Within r2SCAN+rVV10, potassium actinium uranium sulfide (K2AcUS4) (#10) is found to have a μ_0M_s of 0.15 T. lead indium neptunium chloride (PbInNpCl6) (#163) was studied in r2SCAN+rVV10, where its μ_0M_s equals 0.16 T. Within r2SCAN+rVV10, CsPuP2S7 (#14) is found to have a μ_0M_s of 0.20 T. Within r2SCAN, manganese scandium selenide (MnSc3Se6) (#148) is found to have a μ_0M_s of 0.19 T. Within r2SCAN+U, calcium manganese oxide (Ca2Mn2O5) (#46) is found to have a μ_0M_s of 0.85 T and a P(EF) of 100 %. vanadium manganese boride (VMn2B4) (#71) was studied in r2SCAN, where its μ_0M_s equals 0.93 T and its P(EF) equals -20 %. lanthanum antimonide (La2Sb) (#139) was studied in r2SCAN+rVV10, where its μ_0M_s equals 0.098 T and its P(EF) equals -12 %. Within r2SCAN, VCr2Mn (I4/mmm) is found to have a μ_0M_s of 0.029 T and a P(EF) of 10 %. Within r2SCAN, tantalum niobium sulfide (Ta4NbS8) (#194) is found to have a μ_0M_s of 0.073 T and a P(EF) of 20 %. manganese telluride (Mn2Te3) (#11) was studied in r2SCAN, where its μ_0M_s equals 0.70 T and its P(EF) equals 97 %. potassium rhenium bromide (KReBr6) (#15) was studied in r2SCAN+rVV10, where its μ_0M_s equals 0.096 T and its P(EF) equals 100 %. Within r2SCAN, silver cobalt fluoride (Ag6CoF12) (#148) is found to have a μ_0M_s of 0.13 T and a P(EF) of -100 %. strontium indium oxide (Sr3InO) (#12) was studied in r2SCAN+rVV10, where its μ_0M_s equals 0.038 T and its P(EF) equals 8 %. Within r2SCAN, Fe6Si2B (P-62m) is found to have a μ_0M_s of 1.61 T and a P(EF) of -47 %. Within r2SCAN, intermetallic Zr6FeAu2 (#189) is found to have a μ_0M_s of 0.007 T and a P(EF) of -7 %. manganese nickel germanide (MnNi15Ge4) (#123) was studied in r2SCAN, where its μ_0M_s equals 0.39 T and its P(EF) equals -53 %. barium protactinium oxide (BaPa4O10) (#166) was studied in r2SCAN, where its μ_0M_s equals 0.11 T and its P(EF) equals 95 %. intermetallic Y3PdZn3 (#44) was studied in r2SCAN, where its μ_0M_s equals 0.037 T and its P(EF) equals 8 %. Within r2SCAN, intermetallic TiMnCoPt (#216) is found to have a μ_0M_s of 1.22 T and a P(EF) of 76 %. ZnMn3(P2O7)2 (#14) was studied in r2SCAN+U, where its μ_0M_s equals 0.23 T. Within r2SCAN, Ti3WAl (C2/m) is found to have a μ_0M_s of 0.15 T and a P(EF) of 14 %. K2MoBrCl6 (#1) was studied in r2SCAN+U+rVV10, where its μ_0M_s equals 0.037 T. NaNi2RuO6 (R3) was studied in r2SCAN+U, where its μ_0M_s equals 0.11 T.